First-principles data

r²SCAN+rVV10 run on Cs2RbCdI4Cl (space group I4/mcm) finished: formation energy = -1.52 eV/atom
r²SCAN run on NaMg2Zr2C (space group P-3m1) finished: formation energy = -0.34 eV/atom
optB86b-vdW run on Bi2GeTe4 (space group R-3m) finished: formation energy = -0.18 eV/atom [experiment: formation enthalpy = -149.8 kJ/mol (298 K, EMF)]
r²SCAN+rVV10 run on SmBi2O4I (space group P4/mmm) finished: formation energy = -2.12 eV/atom